Calculated properties

Task: estimate the r2SCAN+rVV10 result for monoclinic RaBiO2Br (#12).
Answer: cell volume V 480.6 Å³, number of atoms in the cell 20 and volume per atom 24.03 Å³

Task: estimate the PW91 result for tetragonal Cd2STe (#115).
Answer: cell volume V 121.1 Å³ and number of formula units Z 1

Q: What does r2SCAN give for cubic Ra2MgTeO6 (#225)?
A: The cell volume V (40 atoms) is 567.2 Å³.

Task: estimate the r2SCAN result for tetragonal thallium nickel sulfide TlNi2S2 (#139).
Answer: cell volume V (10 atoms) 183.8 Å³